Calculated properties

- cesium hexabromoselenate in Fm-3m: PET-MAD-S 1.6 (machine-learned potential) unit-cell volume 1289 Å³, number of formula units Z 4, volume per atom 35.80 Å³
- Sr2PdGe2O7 in C2/c: r²SCAN unit cell volume (48 atoms) 689.3 Å³, volume per atom 14.36 Å³
- monoclinic ZrO2 in P21/c: r2SCAN+D3 conventional cell volume (12 atoms) 140.3 Å³
- La2CCl in R-3m: MACE-MPA-0 (machine-learned potential) unit cell volume (hexagonal axes) 284.3 Å³, number of atoms in the cell 12
- α-silver gallium oxide: PET-MAD-S 1.6 (machine-learned potential) conventional cell volume (hexagonal axes) 143.6 Å³, number of atoms in the cell 12, volume per atom 11.97 Å³
- C5H8Te3 in C2/c: HSE06+D3 cell volume V (Z = 4) 1008 Å³
- Ag(IO3)2 in P21: r2SCAN+rVV10 unit-cell volume 264.2 Å³, number of formula units Z 2
- CuCoO2(OH)2 in Pm: r2SCAN+rVV10 volume of the unit cell (8 atoms) 57.68 Å³